## HgTiI3 (space group P-6c2, no. 188)
hybrid DFT (HSE06) results
largest sphere-integrated Ti moment magnitude: 0.87 Bohr magnetons

## a-Al-La-O (cation ratio Al:La = 75:25)
r2SCAN+rVV10 results
remark: a learned potential made the glass
glass-limit thermal conductivity at 300 K from Cahill's formula: 1.1 W/(m K)
Cahill–Pohl κ_min(T → ∞): 1.3 W/(m K)
longitudinal elastic wave speed: 6.04 km s⁻¹
transverse sound velocity: 3.23 km s⁻¹

## Ir3Rh5 (space group P4/mmm)
SevenNet-l3i5 (machine-learned potential) results
remark: without LO-TO splitting
highest-frequency Γ mode without LO–TO splitting: 190 cm-1

## VSi2 (space group P3_212, no. 153), Zr_V defect, 1 out of 9
MS-PBEl results
remark: doubtful: it includes the strain energy of another functional's geometry
substitution energy: 0.55 eV

## CdNi2TeO6 (space group R3, no. 146), neutral V_O defect, in the oxygen-rich limit
DFT (r2SCAN) results
formation energy E_f: 2.86 eV

## MnFeSi (space group P-62m, no. 189), (10-10) surface, 5.5 Å slab
HSEsol results
mean density of states in a window of roughly ±0.2 eV centred on EF: 0.246 states/eV per atom
spin polarization near EF: 21.86 %
largest local spin magnetic moment μ_spin: 3.809 Bohr magnetons

## Ba2MnSe3 (space group Cmcm, no. 63)
r2SCAN+rVV10 results
max. atomic-sphere spin moment ms: 4.17 Bohr magnetons

## K2NaI3 (space group Immm)
r2SCAN+rVV10 results
energy above the convex hull: 14 meV atom⁻¹
cohesive energy per atom: 2.83 eV atom⁻¹
mass per unit volume: 3.37 g cm⁻³
E_form (SOC): -1.591 eV atom⁻¹